DFT results

hexagonal RbTaW2Se6 (P-62m, no. 189)
functional: r2SCAN+rVV10
unit cell volume: 260.0 Å³
number of atoms in the cell: 10

cubic NiPt3Al8 (Pm-3m, no. 221)
functional: r²SCAN
unit cell volume (Z = 1): 199.2 Å³

α-tellurium dioxide
functional: SevenNet-l3i5 (machine-learned potential)
unit cell volume (12 atoms): 188.4 Å³

orthorhombic niobium disulphide (Cmcm, no. 63)
functional: r2SCAN+D3(BJ)
unit cell volume: 230.0 Å³
number of formula units Z: 4

orthorhombic Zn3CdTe4 (Amm2, no. 38)
functional: r²SCAN
unit cell volume: 508.5 Å³
number of formula units Z: 2
volume per atom: 31.78 Å³

tetragonal Nb7Cr (I4/mmm, no. 139)
functional: r²SCAN
unit cell volume: 274.8 Å³
number of atoms in the cell: 16

cubic CsRbMnF6 (F-43m, no. 216)
functional: PBE+U
unit cell volume: 694.6 Å³
number of formula units Z: 4
volume per atom: 19.29 Å³

Na2HgSiSSe3 (Cm)
functional: HSE
unit cell volume: 407.3 Å³
number of atoms in the cell: 16
volume per atom: 25.46 Å³

monoclinic NaCrNpO6 (C2/c, no. 15)
functional: r²SCAN
unit cell volume (Z = 4): 477.4 Å³

Y2InGa (Amm2)
functional: GGA-PBEsol
unit cell volume: 201.9 Å³
number of formula units Z: 2
volume per atom: 25.24 Å³

orthorhombic Ba2FeO3 (Immm, no. 71)
functional: r²SCAN
unit cell volume (Z = 2): 210.0 Å³

HfTiSi2 (P21/m)
functional: CHGNet 0.3.0 (machine-learned potential)
unit cell volume: 129.1 Å³
number of formula units Z: 2

pyrochlore Lu2Ti2O7 (Fd-3m)
functional: PET-OMat-S (machine-learned potential)
unit cell volume: 1011 Å³
number of atoms in the cell: 88

tetragonal LiZrCoPb (P42/mmc, no. 131)
functional: r²SCAN
unit cell volume: 132.7 Å³
number of formula units Z: 2
volume per atom: 16.59 Å³

triclinic Lu6PtCl10 (P-1, no. 2)
functional: r2SCAN+rVV10
unit cell volume (17 atoms): 442.9 Å³
volume per atom: 26.05 Å³

triclinic SrTi2H6 (P-1, no. 2)
functional: r²SCAN
unit cell volume: 202.1 Å³
number of formula units Z: 2

PtTe (P42/mmc)
functional: GGA-PBEsol
unit cell volume (Z = 2): 104.7 Å³

orthorhombic NbPt6Zn (Amm2, no. 38)
functional: GGA-PBEsol
unit cell volume: 717.8 Å³
number of atoms in the cell: 48

W2VCr2N5 (R3m)
functional: GGA-PBEsol
remark: doubtful
unit cell volume (hexagonal axes): 274.5 Å³
number of formula units Z: 3

tetragonal Li2CaAg2 (P4/mmm, no. 123)
functional: r²SCAN
unit cell volume (5 atoms): 106.6 Å³

hcp iron (P63/mmc, no. 194)
functional: GGA-PBE
remark: doubtful
unit cell volume: 20.34 Å³
number of atoms in the cell: 2
volume per atom: 10.17 Å³

triclinic In2TeS5 (P1, no. 1)
functional: GGA-PBEsol
unit cell volume: 220.9 Å³
number of formula units Z: 1
volume per atom: 27.62 Å³

HfTi2C (Cmmm)
functional: GGA-PBEsol
unit cell volume: 121.3 Å³
number of formula units Z: 2

InZrF5 (Imm2)
functional: vdW-DF
unit cell volume: 321.1 Å³
number of atoms in the cell: 14
volume per atom: 22.94 Å³